DFT results

Q: What does r2SCAN give for NiPt (space group #3)?
A: The nickel 3d occupation number per atom is 8.7, the occupied Ni 3d band center relative to the Fermi level is -2.17 eV, the platinum 5d occupation number per atom is 9.0 and the occupied Pt 5d band center relative to the Fermi level is -3.76 eV.